When Mn6NiAlC2 (P4/mmm) is calculated with r2SCAN meta-GGA (remark: doubtful), the conventional cell volume is 120.8 Å³ and the number of atoms in the cell is 10.